First-principles data

DFT (r2SCAN) run on CHf3Si (No. 63) finished: volume of the unit cell = 326.9 Å³, number of atoms in the cell = 20
rev-vdW-DF2 run on O6Pb3Se (No. 11) finished: conventional cell volume (20 atoms) = 347.7 Å³
DFT-LDA run on AgSe3 (P4/mmm) finished: unit cell volume = 82.95 Å³, number of formula units Z = 1, volume per atom = 20.74 Å³
DFT (r2SCAN) run on Hf8Ni4As3P (Cm) finished: unit cell volume = 537.8 Å³, number of formula units Z = 2
MACE-MPA-0 (machine-learned potential) run on ordered Hf0.5Zr0.5NbO4 (No. 10) finished: unit-cell volume (12 atoms) = 130.5 Å³, volume per atom = 10.88 Å³
PET-OMat-S (machine-learned potential) run on Hf3V5Zn2 (Amm2) finished: cell volume (20 atoms) = 328.5 Å³
PET-OMAD-S (machine-learned potential) run on OSc6Sn2 (No. 225) finished: volume of the conventional unit cell = 689.8 Å³, number of formula units Z = 4
DFT (PBEsol) run on CaRuNiO6 (P312) finished: volume of the unit cell (9 atoms) = 106.3 Å³
DFT-LDA run on DyY (No. 187) finished: volume of the unit cell (Z = 1) = 57.65 Å³
DFT (r2SCAN) run on MgRh6Si4 (No. 187) finished: volume of the conventional unit cell (Z = 1) = 154.2 Å³
rSCAN run on vacancy-ordered double perovskite Cl6Rb2Ti finished: volume of the unit cell (Z = 4) = 985.7 Å³
DFT (PBEsol) run on HfO6VZr (No. 156) finished: cell volume = 90.20 Å³, number of formula units Z = 1